Computed values

BAl6P6As in R3m, No. 160 | PBEsol | unit cell volume (hexagonal axes, 42 atoms): 821.0 Å³ | volume per atom: 19.55 Å³
Ta2Ge in I4/mcm, No. 140 | r2SCAN+rVV10 | unit cell volume: 199.2 Å³ | number of formula units Z: 4
zinc-blende MgSe | r2SCAN+rVV10 | unit cell volume: 208.5 Å³ | number of formula units Z: 4 | volume per atom: 26.06 Å³
Rb2TeCl4F2 in C2/m | r2SCAN+rVV10 | unit cell volume (18 atoms): 456.5 Å³ | volume per atom: 25.36 Å³
Y2CdCu3 in P4mm, No. 99 | r²SCAN | unit cell volume (6 atoms): 114.2 Å³
CdHg2S2Se in Cmc21 | r2SCAN+D3(BJ) | unit cell volume: 636.3 Å³ | number of formula units Z: 4
Cd2Hg4STe5 in P3m1 | Stillinger-Weber (force field) | unit cell volume: 385.6 Å³ | number of atoms in the cell: 12
LaRuGeN in P4/nmm | PET-OMat-S (machine-learned potential) | unit cell volume: 141.3 Å³ | number of formula units Z: 2 | volume per atom: 17.66 Å³
PbSnSSe in P4/mmm, No. 123 | PET-OMat-S (machine-learned potential) | unit cell volume: 110.2 Å³ | number of atoms in the cell: 4 | volume per atom: 27.55 Å³
SnS2 in Fd-3m, No. 227 | SevenNet-0 (machine-learned potential) | unit cell volume: 1175 Å³ | number of atoms in the cell: 48
Hf3Rh6Zn2Ga in Immm, No. 71 | MACE-MPA-0 (machine-learned potential) | unit cell volume: 368.6 Å³ | number of atoms in the cell: 24
YBO3 in Pnma | HSE06 | unit cell volume (Z = 4): 213.6 Å³
LaBi3O4S2 in C2/m, No. 12 | r²SCAN | unit cell volume (40 atoms): 731.6 Å³
orthorhombic MgGeN2 in Pna21 | vdW-DF-cx | unit cell volume: 195.1 Å³ | number of formula units Z: 4
SrHfP2O8 in P-3m1 | PBEsol | unit cell volume: 165.9 Å³ | number of formula units Z: 1
Li8Ag4Bi3Sb in P-43m | MACE-MPA-0 (machine-learned potential) | unit cell volume (16 atoms): 310.7 Å³
SrCaS2 in P4/mmm, No. 123 | r²SCAN | unit cell volume: 101.9 Å³ | number of atoms in the cell: 4
Ga in Cmcm, No. 63 | CHGNet 0.3.0 (machine-learned potential) (remark: doubtful: it relaxed to a cell whose proportions differ from the given one's by over 8%) | unit cell volume: 79.78 Å³ | number of atoms in the cell: 4
ZrNbN2 in R-3m, No. 166 | r²SCAN | unit cell volume (hexagonal axes, Z = 3): 136.3 Å³
ScPtAgGa in F-43m, No. 216 | MACE-MPA-0 (machine-learned potential) | unit cell volume (Z = 4): 273.7 Å³
RbAcTe2 in P6_3/mmc, No. 194 | r2SCAN+D4 | unit cell volume (8 atoms): 348.2 Å³ | volume per atom: 43.53 Å³
ScAlO3 in R3, No. 146 | PBEsol | unit cell volume (hexagonal axes): 599.8 Å³ | number of formula units Z: 12
SrSc2S3O in Cmc2_1, No. 36 | PBEsol | unit cell volume (28 atoms): 529.1 Å³
GdAgOSe in I4_1md, No. 109 | PBEsol | unit cell volume (Z = 4): 303.6 Å³
Hf3Zr3GaBi2 in P-62m, No. 189 | PBEsol | unit cell volume (9 atoms): 195.5 Å³
B2AlAs3 in Imm2, No. 44 | PBE | unit cell volume: 202.1 Å³ | number of formula units Z: 2
Co6Ru in C2/m, No. 12 | PBEsol | unit cell volume (14 atoms): 152.4 Å³ | volume per atom: 10.89 Å³
PdRh2PtAg2 in C2/m | BEEF-vdW | unit cell volume (24 atoms): 385.3 Å³ | volume per atom: 16.06 Å³
MnCoZn2 in Pmmm, No. 47 | SevenNet-0 (machine-learned potential) | unit cell volume (4 atoms): 50.31 Å³
NbTa7 in P4/mmm, No. 123 | r2SCAN+rVV10 | unit cell volume: 143.0 Å³ | number of formula units Z: 1
WC-type MoN in P-6m2 | PET-MAD-S 1.6 (machine-learned potential) | unit cell volume (2 atoms): 20.20 Å³ | volume per atom: 10.10 Å³
LaScGeN2O2 in P3m1, No. 156 | MACE-MPA-0 (machine-learned potential) | unit cell volume: 112.2 Å³ | number of formula units Z: 1